DFT results

formula  space group  functional  remark  result
Lu4MgAl6O16  C2/m, no. 12  r²SCAN  -  net magnetic moment per formula unit 0.00 μB
Li3AuS2  Ibam  r²SCAN  -  net magnetic moment 0.00 μB per formula unit
C32H36Al2Cl2CrN2S2  P-1, no. 2  r2SCAN+rVV10  -  total magnetic moment per formula unit 4.00 μB
Ca2VO3  P-3m1  r2SCAN+U  -  total magnetic moment 0.00 μB/formula unit
LuScFe4O8  C2/m  HSEsol  not the ground state  net magnetic moment per formula unit 18.00 μB
Ba2SrO3  Immm  r2SCAN+rVV10  -  magnetic moment 0.00 μB per formula unit
Hf3TaN2  Cmcm  r²SCAN  -  magnetic moment 0.00 μB per formula unit
Sc6Zr2O  C2/m, no. 12  r²SCAN  -  net magnetic moment 0.00 μB/formula unit
Cs4RhO4  C2/m  N12  another spin order may be lower  total magnetic moment per formula unit 3.00 μB
Fe3Al2Si3  P-1, no. 2  r²SCAN  -  total magnetic moment 0.00 μB/formula unit
Ca2PdSnO6  P2_1/m, no. 11  r²SCAN  -  total magnetic moment per formula unit 0.00 μB
NdTh  R-3m, no. 166  r2SCAN+rVV10  4f moments left out  net moment 0.00 μB/formula unit